Calculated properties

Task: estimate the revTPSS result for La4Ni3PtBi4 in P-43m, cubic (remark: doubtful: it includes the strain energy of another functional's geometry).
Answer: mixing enthalpy with respect to F-43m LaNiBi and F-43m LaPtBi 8.913 meV per atom